compound  symmetry  theory  surface energy [J/m2]
(312̄)-oriented monoclinic Y₄O surface  C2/c, no. 15  r2SCAN+rVV10  0.91